When Nb₂Pt₃(011) surface [Immm] (top layer Pt, then Nb) is calculated with r2SCAN, the work function is 4.86 eV. We ran HSE06 on a (0001) film of Cr2Mn (about 12 Å thick ({111} on the underlying cubic axes), with V for the outermost Cr) and found that its work function is 3.39 eV. We ran r2SCAN on Sc₅RuPd₄(110) surface [P4/mmm] (thickness t = 9.1 Å) and found that its work function is 3.77 eV. When La₂IrAu(001) surface [P2₁/m] is calculated with r2SCAN, the work function is 2.25 eV. We ran r2SCAN on the (001) surface of Ag2CuIn4 [C2/m] (10.5 Å film) and found that its work function is 4.01 eV. We ran r2SCAN on Cu₂CoSn₃S₈(011̄2) surface [R3̄m] (top layer a half-occupied layer of Cu, then S) and found that its work function is 5.00 eV. When ordered Ba₀.₅Ca₀.₅Sb₂(001) surface [Pm] (top layer Sb, then Sb and Ca) is calculated with r2SCAN+rVV10, the work function is 4.92 eV. We ran r2SCAN on MgZr₂Ti(100) surface [P4/mmm] (top layer MgTi, then 2 Zr) and found that its work function is 3.56 eV.